Mn₂Pd₈S in P4/mmm, #123 by DFT (r2SCAN) -> absorptive part of the interband relative permittivity at 0.5 eV 67, absorptive part of the interband relative permittivity at 0.75 eV 52, absorptive part of the interband relative permittivity at 1 eV 37, absorptive part of the interband relative permittivity at 1.25 eV 35, absorptive part of the interband relative permittivity at 1.5 eV 29, absorptive part of the interband relative permittivity at 2 eV 21
Sr₂MgAu₃Ge₄ in P-4m2, #115 by DFT (r2SCAN) -> absorptive part of the interband relative permittivity at 0.5 eV 94, absorptive part of the interband relative permittivity at 0.75 eV 44, absorptive part of the interband relative permittivity at 1 eV 24, absorptive part of the interband relative permittivity at 1.25 eV 20, absorptive part of the interband relative permittivity at 1.5 eV 15, absorptive part of the interband relative permittivity at 2 eV 8.5
BaAg2Bi2 in P21/m by r2SCAN+rVV10 -> absorptive part of the interband relative permittivity at 0.5 eV 32, absorptive part of the interband relative permittivity at 0.75 eV 24, absorptive part of the interband relative permittivity at 1 eV 13, absorptive part of the interband relative permittivity at 1.25 eV 8.0, absorptive part of the interband relative permittivity at 1.5 eV 8.7, absorptive part of the interband relative permittivity at 2 eV 15
half-Heusler MgAuSn in F-43m, #216 by DFT (r2SCAN) -> absorptive part of the interband relative permittivity at 3 eV 22, absorptive part of the interband relative permittivity at 5 eV 5.2
Sc₂HfCu in P4/mmm, #123 by DFT (r2SCAN) -> absorptive part of the interband relative permittivity at 0.5 eV 51, absorptive part of the interband relative permittivity at 0.75 eV 38, absorptive part of the interband relative permittivity at 1 eV 41, absorptive part of the interband relative permittivity at 1.25 eV 32, absorptive part of the interband relative permittivity at 1.5 eV 23, absorptive part of the interband relative permittivity at 2 eV 13
Pd₈Al₂Sb in C2/m, #12 by DFT (r2SCAN) -> absorptive part of the interband relative permittivity at 0.5 eV 82, absorptive part of the interband relative permittivity at 0.75 eV 41, absorptive part of the interband relative permittivity at 1 eV 25, absorptive part of the interband relative permittivity at 1.25 eV 23, absorptive part of the interband relative permittivity at 1.5 eV 19, absorptive part of the interband relative permittivity at 2 eV 15
KPdBrF₂ in Cmcm, #63 by DFT (r2SCAN) -> absorptive part of the interband relative permittivity at 0.5 eV 0.03, absorptive part of the interband relative permittivity at 0.75 eV 2.3, absorptive part of the interband relative permittivity at 1 eV 13, absorptive part of the interband relative permittivity at 1.25 eV 6.7, absorptive part of the interband relative permittivity at 1.5 eV 5.7, absorptive part of the interband relative permittivity at 2 eV 1.6
WMo₃Te₂Se₂S₄ in P3m1, #156 by r2SCAN+rVV10 -> absorptive part of the interband relative permittivity at 3 eV 14, absorptive part of the interband relative permittivity at 5 eV 14
TiCuBi in Pmma, #51 by r2SCAN+rVV10 -> absorptive part of the interband relative permittivity at 3 eV 15, absorptive part of the interband relative permittivity at 5 eV 8.1
Y₂Pd₅Ag in I4/mmm, #139 by DFT (r2SCAN) -> absorptive part of the interband relative permittivity at 0.5 eV 3.8, absorptive part of the interband relative permittivity at 0.75 eV 1.5, absorptive part of the interband relative permittivity at 1 eV 3.7, absorptive part of the interband relative permittivity at 1.25 eV 5.7, absorptive part of the interband relative permittivity at 1.5 eV 19, absorptive part of the interband relative permittivity at 2 eV 25
Hf₃TiCu₂ in P4mm, #99 by DFT (r2SCAN) -> absorptive part of the interband relative permittivity at 0.5 eV 62, absorptive part of the interband relative permittivity at 0.75 eV 46, absorptive part of the interband relative permittivity at 1 eV 39, absorptive part of the interband relative permittivity at 1.25 eV 33, absorptive part of the interband relative permittivity at 1.5 eV 26, absorptive part of the interband relative permittivity at 2 eV 23
PtCuZn₂ in I4/mmm, #139 by DFT (r2SCAN) -> absorptive part of the interband relative permittivity at 3 eV 8.0, absorptive part of the interband relative permittivity at 5 eV 7.4